Computed values

cubic indium mononitride, -1.2% uniaxial strain along [111]
functional: LDA
calculated band gap: 0.00 eV
experiment: unstrained InN (zincblende, F-43m): band gap = 0.61 eV (direct)